Simulation summary

formula & space group & theory & formation energy relative to the convex hull [meV per atom] & E_coh per atom [eV/atom] & D(EF) [per eV per atom] & bare linear specific-heat coefficient γb [mJ/(mol K²)] & mass density [g/cm^3] & formation energy E_f calculated with spin–orbit coupling (SOC) [eV/atom] \\
\hline
NaYCu2Sb2 & P-3m1 & r2SCAN meta-GGA & 1 & 3.63 & 0.14 & 1.98 & 5.79 & -0.617 \\